First-principles data

r2SCAN run on RbOH (Cmc21) finished: ε(0) = 8.6
LDA run on Li2HfMoO6 (R-3) finished: ε(0) = 73.8
PBEsol run on ScLuO3 (P3m1) finished: ε(0) = 21.5
PBEsol run on ordered Ga0.75Al0.25P (Amm2), (001) in-plane biaxial strain of +1.5% finished: ε(0) = 12.4
PBEsol run on SrPbF4 (P4/mmm) finished: ε(0) = 16.5
PBE run on ordered Sc0.75In0.25N (Pmmm), +1.5% shear, axes [100] and [010] (remark: doubtful) finished: ε(0) = 58.2
PBE run on ordered Mg0.5Cd0.5S (P3m1), constrained to the MgCdSe2 lattice finished: ε(0) = 10.4
PBE run on In2O3 (P-3m1) (remark: doubtful) finished: ε(0) = 46.6
r2SCAN run on CaSiF6 (R-3) finished: ε(0) = 4.6
r2SCAN run on Pb2OClF (Cmme) finished: ε(0) = 24.0
PBEsol run on ZrS2 (Pca21) (remark: doubtful) finished: ε(0) = 25.4 [measured: ZrS2 (CdI2 type, P-3m1): static permittivity = 34.5 (in the basal plane, 298 K, from oscillator fit to reflectance, infrared reflectance)]
r2SCAN run on CuPSe (Cmc21) finished: ε(0) = 14.3
PBE run on YScGaN3 (P3m1), (0001) in-plane biaxial strain of -3% finished: ε(0) = 47.8
r2SCAN run on Sm3AuSnS7 (P63) finished: ε(0) = 16.4
PBEsol run on ScCu2GaO4 (C2/m), constrained to the ScCu2InO4 lattice (remark: doubtful) finished: ε(0) = 17.8
PBEsol run on Cd3MgS2Se2 (Cmm2) (remark: doubtful) finished: ε(0) = 9.4
PBEsol run on willemite-II Si3N4 finished: ε(0) = 9.5 [measured: Si3N4 (amorphous): static permittivity = 7.2 (298 K)]
LDA run on HfGeO4 (Cmmm), (001) in-plane biaxial strain of -1% finished: ε(0) = 19.0
r2SCAN run on RbLiGeF6 (F-43m) finished: ε(0) = 8.8
r2SCAN run on ordered Ga0.5Al0.5P (P3m1) finished: ε(0) = 10.4
PBE run on GaAl2N3 (Cm) finished: ε(0) = 9.4
r2SCAN run on Lu2O(CO3)2 (P42/m) finished: ε(0) = 6.3
r2SCAN+rVV10 run on RbAuP (C2/m) finished: ε(0) = 10.9
HSE06 run on BaSi(BO3)2 (R-3) finished: ε(0) = 9.4